Calculated properties

## trigonal TaNbInC (No. 164)
MACE-MPA-0 (machine-learned potential) results
unit-cell volume (8 atoms): 129.0 Å³

## 1T-PdSe2
BEEF-vdW results
unit cell volume (3 atoms): 63.82 Å³
volume per atom: 21.27 Å³

## AuV2O6 (C2/c)
r²SCAN+U results
unit cell volume (36 atoms): 519.1 Å³
volume per atom: 14.42 Å³

## CsTlPaCl6 (P-31c)
r²SCAN+rVV10 results
conventional cell volume (Z = 2): 626.0 Å³

## La3Y3InGa2Ge3 (C2)
PBEsol results
volume of the unit cell (24 atoms): 606.6 Å³

## monoclinic KAsSe2 (No. 9)
PBEsol results
unit cell volume: 980.2 Å³
number of atoms in the cell: 32

## monoclinic Cs2RbMnCl6 (No. 14)
r²SCAN+rVV10 results
cell volume: 632.6 Å³
number of atoms in the cell: 20

## monoclinic AgHgBiS3 (No. 9)
PBEsol results
cell volume (24 atoms): 539.9 Å³

## InGeSb (P3m1)
HSE06 results
unit cell volume: 78.52 Å³
number of atoms in the cell: 3
volume per atom: 26.17 Å³

## trigonal ScAlB2N4 (No. 156)
rev-vdW-DF2 results
volume of the conventional unit cell: 69.39 Å³
number of formula units Z: 1

## tetragonal NaAg5Po2F2 (No. 139)
PBEsol results
cell volume: 393.2 Å³
number of formula units Z: 2
volume per atom: 19.66 Å³

## mohite (Cu2SnS3)
r2SCAN results
volume of the unit cell (Z = 4): 479.1 Å³
volume per atom: 19.96 Å³